Crystal & Space group & System & experimental value & Theory & Remark & Result \\
\hline
ilmenite-type MnSnO3 & R-3 & - & MnSnO3 (perovskite, Pnma): bulk modulus 196 GPa (high-pressure phase, extrapolated to zero pressure, diamond-anvil powder XRD) & r2SCAN+U & - & slope of E_g versus pressure -1.0 meV/GPa; calculated band-gap deformation potential dE_g/d ln V 0.16 eV; calculated direct band gap deformation potential ∂E_g,dir/∂ln V 0.15 eV; d ln M/d ln V 0.08; bulk modulus under hydrostatic loading 155 GPa \\
YAg₂CsBr₆ & R3, rhombohedral & - & - & r2SCAN+rVV10 & - & energy spacing of the two uppermost valence bands 0.03 eV \\
AlGa₂Sc₃ & Cmmm, orthorhombic & - & - & r²SCAN & - & formation energy per atom -0.57 eV per atom \\
hexagonal NiTlF₃ & - & - & - & r2SCAN+U & - & CBM effective mass 1.60 m_0 \\
NiZr₃P₂ & Pnma, orthorhombic & - & - & r²SCAN & - & mean atomic volume 16.8 Å3/atom \\
PtRhRu & Pmmn, orthorhombic & - & - & r²SCAN & - & perceptual lightness L* 91; a* value 0.00; CIELAB yellow-blue coordinate b* 2; C* (CIELAB color) 2 \\
amorphous Ge5Te76Se19 & - & - & - & r2SCAN+rVV10 & a learned potential made the glass & material density 5.44 g/cm3 \\
Sr2Rh4Sb3As & P-4m2 & - & - & r²SCAN & - & first-neighbor distance r(Rh–As) 2.56 Å; first-neighbor distance r(Rh–Sb) 2.56 Å; first-neighbor distance r(Sr–Sb) 3.39 Å \\
cubic SmRh(110) on top of orthorhombic Sr₂SnS₄(010) & - & - & - & r2SCAN+rVV10 & this method failed a lab check: work of separation & work of separation per unit area 2.15 J m⁻² \\
Y₂Te & Pnma, orthorhombic & - & - & r2SCAN+rVV10 & - & N_4d(E_F) of Y in states/(eV·Y atom) 0.89; N_5s(E_F) of Te in states/(eV·Te atom) 0.007; N_5p(E_F) of Te in states/(eV·Te atom) 0.068 \\
GaP₀.₉₂₃N₀.₀₇₇ & F4̄3m, cubic & substitutionally disordered alloy & - & r²SCAN & - & formation energy per atom -0.49 eV per atom \\
Ca4FeO5 & C2/m & - & - & r2SCAN+U & - & mean atomic volume 13.0 Å3/atom \\